Calculated properties

1. Sr$_2$Ca$_3$Sb$_4$ (P2$_1$/c, no. 14): HSE06 + spin-orbit coupling thermopower S (undoped, T = 300 K) -83 μV K⁻¹, thermopower S (undoped, T = 600 K) -108 μV K⁻¹, thermopower S (undoped, T = 900 K) -115 μV K⁻¹
2. Ag2In2SiSe6 (Cc): r²SCAN + spin-orbit coupling (remark: The undoped crystal's own electrons and holes change the coefficient by 10 μV/K or more up to 10¹⁸ per cm³ at 900 K, and the second set's often at heavier doping and lower temperature too. Those values hang on the gap, and on giving electrons and holes the same relaxation time. r2SCAN usually makes a gap too narrow. HSE06 gives these bands a gap of 1.41 eV) intrinsic Seebeck coefficient along the direction of highest electrical conductivity at 600 K -618 μV K⁻¹, intrinsic Seebeck coefficient along the direction of highest electrical conductivity at 900 K -459 μV K⁻¹, Seebeck coeff. (intrinsic, 2nd most conductive direction, 600 K) -520 μV K⁻¹, Seebeck coeff. (intrinsic, 2nd most conductive direction, 900 K) -446 μV K⁻¹, 600 K undoped thermopower along the axis of third-highest σ -670 μV K⁻¹, 900 K undoped thermopower along the axis of third-highest σ -376 μV K⁻¹